Simulation summary

monoclinic ordered Cd₀.₅Hg₀.₅S₀.₅Te₀.₂₅Se₀.₂₅ (space group Pm) (2/2 SL) was studied in Stillinger-Weber (force field), where its mean atomic volume equals 28 Å³/atom. Within r2SCAN, EuRuSi (space group P4/nmm) is found to have a mean atomic volume of 21 Å³/atom. Within r2SCAN, monoclinic KSbO₂ (space group C2/c) is found to have a mean atomic volume of 19 Å³/atom. tetragonal Ga₃P₂Sb (space group I4̄m2) was studied in LDA, where its mean atomic volume equals 22 Å³/atom.